First-principles data

HfTiZnGa (I-4m2) was studied in r²SCAN, where its Vzz at the Hf nucleus equals 9.71 ×10²¹ V/m², its EFG asymmetry parameter η at the Hf site equals 0.25, its magnitude of CQ(Hf) equals 792 MHz, its highest-frequency Hf NQR line equals 169 MHz, its Vzz at the Ti nucleus equals 2.87 ×10²¹ V/m² and its EFG asymmetry parameter η at the Ti site equals 0.22.